TaMo5 [P4/mmm] by DFT (PBEsol) => unit cell volume (Z = 1) 93.98 Å³
Ga2NP [R3m] by r2SCAN-L => unit cell volume (hexagonal axes) 377.7 Å³, number of atoms in the cell 24, volume per atom 15.74 Å³
MgSnSiO5 [Amm2, no. 38] by r2SCAN meta-GGA => volume of the unit cell 355.4 Å³, number of atoms in the cell 32, volume per atom 11.11 Å³
CdS [Cmc21] by DFT (PBEsol) => cell volume V 199.0 Å³, number of atoms in the cell 8